DFT results

* Ge3O4 [P4_2/mbc, No. 135]: MACE-MPA-0 (machine-learned potential) cell volume 379.2 Å³, number of atoms in the cell 28, volume per atom 13.54 Å³
* TiCu [Cmmm]: PBEsol cell volume (8 atoms) 109.9 Å³, volume per atom 13.74 Å³
* AlAgCaLi [F-43m, No. 216]: PBEsol cell volume (16 atoms) 307.7 Å³
* dizirconium silicide [I4/mcm, No. 140]: r2SCAN cell volume 232.9 Å³, number of formula units Z 4, volume per atom 19.41 Å³
* Rh7Sr3Li2 [R-3m, No. 166]: r2SCAN cell volume (hexagonal axes) 650.5 Å³, number of formula units Z 3
* MoPdSe4 [P21/c]: HSE06 cell volume 230.4 Å³, number of formula units Z 2, volume per atom 19.20 Å³
* CaI3SCN [P-1, No. 2]: r2SCAN+rVV10 cell volume 443.1 Å³, number of atoms in the cell 14
* C6F4S4 [P2_1/c, No. 14]: r2SCAN+D3(BJ) cell volume (Z = 2) 431.2 Å³
* BiInBa6Sb [P-6, No. 174]: SevenNet-0 (machine-learned potential) cell volume (Z = 1) 405.5 Å³
* Y3Sb5O12 [I-43m, No. 217]: r2SCAN cell volume 1255 Å³, number of atoms in the cell 80, volume per atom 15.69 Å³
* Si2CO2 [I-4m2, No. 119]: PBE+D3(BJ) cell volume 107.4 Å³, number of atoms in the cell 10, volume per atom 10.74 Å³
* Co3Ni2Si10 [I4/mmm]: MACE-MPA-0 (machine-learned potential) cell volume (Z = 2) 393.1 Å³, volume per atom 13.10 Å³
* In2Pt [Fm-3m, No. 225]: PBEsol cell volume 258.7 Å³, number of atoms in the cell 12, volume per atom 21.56 Å³
* TiSc7As8 [Fm-3m, No. 225]: r2SCAN cell volume (Z = 4) 1281 Å³, volume per atom 20.02 Å³
* Zn2Mg2Te3I2 [I-4m2, No. 119]: r2SCAN+rVV10 cell volume 598.1 Å³, number of atoms in the cell 18
* FeCrSb4 [P2/m, No. 10]: r2SCAN cell volume 132.0 Å³, number of atoms in the cell 6
* CuAl2-type NiTa2: MS-PBEl cell volume 183.5 Å³, number of formula units Z 4, volume per atom 15.29 Å³
* Np2ScRb3S6 [C2/m, No. 12]: r2SCAN+rVV10 cell volume 649.4 Å³, number of atoms in the cell 24
* PtAgF6 [R-3]: PBEsol cell volume (hexagonal axes, Z = 3) 330.0 Å³
* ZrCo2Si6 [Immm, No. 71]: SevenNet-l3i5 (machine-learned potential) cell volume 260.2 Å³, number of atoms in the cell 18, volume per atom 14.46 Å³
* Al5FeZr3 [P-3m1, No. 164]: r2SCAN cell volume (18 atoms) 309.4 Å³
* Zn3HfO5 [Pca21]: r2SCAN cell volume 825.1 Å³, number of atoms in the cell 72, volume per atom 11.46 Å³
* In10HgCa [P6/mmm, No. 191]: PBE cell volume (Z = 1) 361.8 Å³
* HfPt2Au [I4/mmm]: r2SCAN cell volume 133.2 Å³, number of formula units Z 2, volume per atom 16.65 Å³